Computed values

Compound, Symmetry, Theory, Remark, Result, measured
PtIn8O8, Fm-3m, r2SCAN, -, energy above hull (E_hull) 0.0 meV per atom; atomization energy per atom 4.37 eV/atom; ρ_calc 7.64 g/cm³; formation energy per atom including spin-orbit coupling -1.568 eV/atom, -
Pt(NH3)2(OH)2Cl2, P21/m, r2SCAN+rVV10, -, energy above hull (E_hull) 73 meV per atom; atomization energy per atom 3.56 eV/atom; ρ_calc 3.58 g/cm³; formation energy per atom including spin-orbit coupling -0.716 eV/atom, -
K5AuAs2, P63/mmc, r2SCAN+rVV10, -, energy above hull (E_hull) 0.0 meV per atom; atomization energy per atom 2.37 eV/atom; ρ_calc 3.36 g/cm³; formation energy per atom including spin-orbit coupling -0.550 eV/atom, -
ErBi2O4Br, P4/mmm, r2SCAN, 4f levels left out, energy above hull (E_hull) 0.0 meV per atom; ρ_calc 8.80 g/cm³; formation energy per atom including spin-orbit coupling -2.107 eV/atom, -
NH4VP2O7, P21/c, r2SCAN+U, -, energy above hull (E_hull) 0.0 meV per atom; ρ_calc 2.68 g/cm³, -
Li2AlBr5, Pnnm, r2SCAN+rVV10, -, energy above hull (E_hull) 54 meV per atom; atomization energy per atom 3.26 eV/atom; ρ_calc 3.10 g/cm³, -
MgHfMoO6, P42nm, r2SCAN, -, energy above hull (E_hull) 98 meV per atom; atomization energy per atom 6.25 eV/atom; ρ_calc 6.35 g/cm³; formation energy per atom including spin-orbit coupling -2.829 eV/atom, -
NaPdIO6, P-31c, r2SCAN, -, energy above hull (E_hull) 0.0 meV per atom; atomization energy per atom 3.31 eV/atom; ρ_calc 5.01 g/cm³; formation energy per atom including spin-orbit coupling -0.697 eV/atom, -
orthorhombic CsCaI3, Pnma, r2SCAN+rVV10, -, energy above hull (E_hull) 15 meV per atom; atomization energy per atom 3.31 eV/atom; ρ_calc 4.13 g/cm³; formation energy per atom including spin-orbit coupling -1.827 eV/atom, density 4.1 g/cm³ (single crystal)
Ca3Te2Se, P-3m1, r2SCAN+rVV10, -, energy above hull (E_hull) 18 meV per atom; atomization energy per atom 4.44 eV/atom; ρ_calc 4.22 g/cm³; formation energy per atom including spin-orbit coupling -2.038 eV/atom, -
Ba2CuZn2P3, P63/mmc, r2SCAN, -, energy above hull (E_hull) 27 meV per atom; atomization energy per atom 3.47 eV/atom; ρ_calc 5.17 g/cm³, -
LiNpBr6, R-3, r2SCAN+U, -, energy above hull (E_hull) 91 meV per atom; ρ_calc 4.75 g/cm³, -
Cs2VBr2Cl4, I4/mmm, r2SCAN+U+rVV10, -, energy above hull (E_hull) 14 meV per atom; ρ_calc 3.78 g/cm³, -
Cs2PdI2Cl4, I4/mmm, r2SCAN+rVV10, -, energy above hull (E_hull) 0.0 meV per atom; atomization energy per atom 2.94 eV/atom; ρ_calc 4.43 g/cm³; formation energy per atom including spin-orbit coupling -1.363 eV/atom, -
Na3Yb2CrO6, C2/m, r2SCAN+U, -, energy above hull (E_hull) 42 meV per atom; ρ_calc 6.39 g/cm³, -
V5O12, P21/c, r2SCAN+U, -, energy above hull (E_hull) 28 meV per atom; ρ_calc 2.97 g/cm³, -
Sm2Co(SO4)2(TeO3)2, P-1, r2SCAN+U, 4f levels left out, energy above hull (E_hull) 0.0 meV per atom; ρ_calc 5.05 g/cm³; total mag. moment w/o 4f contribution 3 μB per formula unit; formation energy per atom including spin-orbit coupling -2.128 eV/atom, -
CsLiUCl5, C2/c, r2SCAN+U, -, energy above hull (E_hull) 41 meV per atom; ρ_calc 3.34 g/cm³, -
BiIn2CrO6, R3, r2SCAN+U, -, energy above hull (E_hull) 98 meV per atom; ρ_calc 7.59 g/cm³; formation energy per atom including spin-orbit coupling -1.758 eV/atom, -
K8NbPbAs5, C2/c, r2SCAN+rVV10, -, energy above hull (E_hull) 0.0 meV per atom; atomization energy per atom 2.79 eV/atom; ρ_calc 3.36 g/cm³; formation energy per atom including spin-orbit coupling -0.618 eV/atom, -
Cs2LiCmAt6, Fm-3m, r2SCAN+rVV10, -, energy above hull (E_hull) 13 meV per atom; ρ_calc 6.39 g/cm³; total moment μ_tot 0.00 μB per formula unit; formation energy per atom including spin-orbit coupling -1.256 eV/atom, -
Be2CoCl6, C2/c, r2SCAN+U, -, energy above hull (E_hull) 32 meV per atom; ρ_calc 2.33 g/cm³, -
MnSiO3, Pbcn, r2SCAN+U, -, energy above hull (E_hull) 6 meV per atom; ρ_calc 3.73 g/cm³, "MnSiO3 (rhodonite, P-1): density 3.6 g/cm³"
Mn2Ti3Sn(PO4)6, R3, r2SCAN+U, -, energy above hull (E_hull) 18 meV per atom; ρ_calc 3.43 g/cm³; formation energy per atom including spin-orbit coupling -2.640 eV/atom, -
Sr2ZnAsP, Cmc21, r2SCAN+rVV10, -, energy above hull (E_hull) 0.0 meV per atom; atomization energy per atom 3.57 eV/atom; ρ_calc 4.45 g/cm³, -
Li2TlTaS4, I-42m, r2SCAN, -, energy above hull (E_hull) 34 meV per atom; atomization energy per atom 4.29 eV/atom; ρ_calc 4.58 g/cm³; formation energy per atom including spin-orbit coupling -1.143 eV/atom, -
Ba3CeAl2O8, P-3m1, r2SCAN, -, energy above hull (E_hull) 55 meV per atom; atomization energy per atom 6.10 eV/atom; ρ_calc 5.39 g/cm³, -
Cs2PaU2S6, C2/m, r2SCAN+rVV10, -, energy above hull (E_hull) 22 meV per atom; atomization energy per atom 5.35 eV/atom; ρ_calc 5.45 g/cm³; formation energy per atom including spin-orbit coupling -1.797 eV/atom, -
NiCr5O9, P-3, r2SCAN+U, -, energy above hull (E_hull) 20 meV per atom; ρ_calc 5.29 g/cm³, -
Cs6PbF8, R-3, r2SCAN, -, energy above hull (E_hull) 36 meV per atom; atomization energy per atom 3.70 eV/atom; ρ_calc 5.09 g/cm³; formation energy per atom including spin-orbit coupling -2.748 eV/atom, -
LiYMg2S4, P2/m, r2SCAN, -, energy above hull (E_hull) 26 meV per atom; atomization energy per atom 4.49 eV/atom; ρ_calc 2.99 g/cm³, -
Tl4RhSbCl12, P4/mmm, r2SCAN+rVV10, -, energy above hull (E_hull) 0.0 meV per atom; atomization energy per atom 3.01 eV/atom; ρ_calc 5.24 g/cm³; formation energy per atom including spin-orbit coupling -1.088 eV/atom, -